Computed values

(1 0 0) Ag5F4Br surface (I4/m), 3.9 Å film | HSE06+BSE | binding energy E_bind of the lowest momentum-direct exciton: 1.424 eV | excitation energy of the lowest-lying bright excitonic state: 1.375 eV
PbMgF4 (Cmcm), on the lattice of BaMgF4 | HSE06+BSE | binding energy E_bind of the lowest momentum-direct exciton: 0.977 eV | excitation energy of the lowest-lying bright excitonic state: 5.681 eV | BSE refractive index at 589 nm: 1.802
BaLa2TiO6 (R3) | HSE06+BSE (remark: doubtful) | binding energy E_bind of the lowest momentum-direct exciton: 0.902 eV | excitation energy of the lowest-lying bright excitonic state: 4.356 eV | BSE refractive index at 589 nm: 2.200
AlBN2 (Pmc21) | HSE06+BSE | binding energy E_bind of the lowest momentum-direct exciton: 0.425 eV | excitation energy of the lowest-lying bright excitonic state: 5.617 eV | BSE refractive index at 589 nm: 2.247